With r2SCAN, we obtain for Y$_{2}$NbRu$_{5}$Si$_{2}$ [P4/mbm] a ratio of absorption cross-section to particle volume for a small sphere suspended in water at wavelengths of 400 to 700 nm of 8.2 μm²/μm³ and a ratio of absorption cross-section to particle volume for a small sphere suspended in water at wavelengths of 700 to 1350 nm of 3.5 μm²/μm³. Calculations on Mg$_{5}$Rh$_{6}$P [Immm] with r2SCAN yield a ratio of absorption cross-section to particle volume for a small sphere suspended in water at wavelengths of 400 to 700 nm of 20 μm²/μm³ and a ratio of absorption cross-section to particle volume for a small sphere suspended in water at wavelengths of 700 to 1350 nm of 6.2 μm²/μm³.